{"formula": "Pnma SrHfO3(001) on Fm-3m KBr(110)", "xc": "r2SCAN+rVV10", "work of separation [J/m²]": 0.500, "shortest distance across [Å]": 2.69, "interface dipole [eV]": 1.06}
{"formula": "CeNi4Si", "sg": "Cmmm", "xc": "r2SCAN", "bulk modulus [GPa]": 169}
{"formula": "ScMgRh5P2", "sg": "P4/mmm", "xc": "r2SCAN", "field gradient Vzz (Sc) [×10²¹ V/m²]": -4.19, "field gradient's asymmetry (Sc)": 0.00, "quadrupole coupling size (Sc) [MHz]": 22.3, "highest NQR line (Sc) [MHz]": 4.77, "field gradient Vzz (Mg) [×10²¹ V/m²]": 0.19, "field gradient's asymmetry (Mg)": 0.00}
{"formula": "C17H14FeO3", "sg": "P-1", "xc": "r2SCAN+rVV10", "electron mass (at 5° from the normal to the ac plane) [m_e]": 7.5, "electron mass (at 12° from the normal to the ab plane) [m_e]": 18}
{"formula": "LaAl2Si2", "sg": "P-3m1", "case": "+3% biaxial strain in the (0001) plane, other dimensions held", "xc": "HSE06", "lowest optical phonon at the zone centre (negative if imaginary) [cm⁻¹]": 129.6}
{"formula": "wurtsalt ZnZrN2", "sg": "P3m1", "xc": "r2SCAN", "electron Frohlich coupling": 2.06, "electron polaron binding [meV]": 156, "hole Frohlich coupling": 1.05, "hole polaron binding [meV]": 79, "hole polaron mass [m_e]": 0.78}
{"formula": "Sr2La4Bi3O2", "sg": "I4/mmm", "xc": "r2SCAN+rVV10", "unscreened plasma energy of free electrons [eV]": 2.41, "least unscreened plasma energy over polarisations [eV]": 0.34, "lowest plasmon [eV]": 11.26, "sunlight absorbed by an opaque piece [%]": 64, "daylight through a 10 nm film [%]": 49, "width of hyperbolic range [eV]": 0.04}
{"formula": "C12H9GdN2O8", "sg": "Cc", "xc": "r2SCAN+rVV10", "bulk modulus [GPa]": 26}
{"formula": "Ta4V2C3S3", "sg": "C2/c", "xc": "r2SCAN", "volume [Å³ per atom]": 13.0}
{"formula": "V4C3", "sg": "Cmmm", "xc": "revTPSS", "energy of formation [eV per atom]": -0.58}
{"formula": "Ga2SeS", "sg": "P-3m1", "xc": "r2SCAN+rVV10 shifted to the HSE06 gap", "refractive index at 589 nm (across c)": 2.76, "refractive index at 589 nm (along c)": 2.77}
{"formula": "Ta4SiC2P", "sg": "P-6m2", "xc": "r2SCAN", "field gradient Vzz (Si) [×10²¹ V/m²]": -3.52, "field gradient's asymmetry (Si)": 0.00, "field gradient Vzz (C) [×10²¹ V/m²]": 0.18, "field gradient's asymmetry (C)": 0.00, "field gradient Vzz (P) [×10²¹ V/m²]": -0.40, "field gradient's asymmetry (P)": 0.00}